First-principles data

compound  space group  functional  result
TaCo2Ni  I-4m2  SevenNet-l3i5 (machine-learned potential)  volume of the unit cell 98.00 Å³; number of atoms in the cell 8
PbHgSnS3  P3m1  MS0  volume of the unit cell (6 atoms) 143.6 Å³; volume per atom 23.93 Å³
CdZn2SeTeS  Cm  GGA-PBEsol  volume of the unit cell (24 atoms) 595.8 Å³; volume per atom 24.82 Å³
Rb2ScPuO6  Fm-3m  r²SCAN  volume of the unit cell 578.0 Å³; number of formula units Z 4
InAl2P2As  I-4m2  GGA-PBEsol  volume of the unit cell 273.3 Å³; number of atoms in the cell 12; volume per atom 22.78 Å³
ZrI2Cl  Amm2  r2SCAN+D3(BJ)  volume of the unit cell (16 atoms) 576.5 Å³
BiInTe3  P21/m  r2SCAN+D3(BJ)  volume of the unit cell (Z = 2) 396.3 Å³
Sr3P4  Fdd2  r²SCAN  volume of the unit cell (56 atoms) 1462 Å³; volume per atom 26.11 Å³
InAl3PAs3  Pmm2  r²SCAN  volume of the unit cell 187.9 Å³; number of atoms in the cell 8
SnW2O8  P2/c  r²SCAN  volume of the unit cell (22 atoms) 270.8 Å³
In6P2As3Sb  P2/m  r²SCAN  volume of the unit cell 277.3 Å³; number of atoms in the cell 12; volume per atom 23.11 Å³
CsLiLaRuO6  F-43m  MACE-MPA-0 (machine-learned potential)  volume of the unit cell 636.8 Å³; number of atoms in the cell 40; volume per atom 15.92 Å³
CaCuP2O7  P21/c  B3LYP  volume of the unit cell 543.0 Å³; number of formula units Z 4
GeS  Cmcm  rev-vdW-DF2  volume of the unit cell (8 atoms) 161.4 Å³
(H2O2)(Cl2)2  C2  r2SCAN+D4  volume of the unit cell (16 atoms) 280.2 Å³; volume per atom 17.51 Å³
L-SbOF  -  rev-vdW-DF2  volume of the unit cell 201.4 Å³; number of formula units Z 4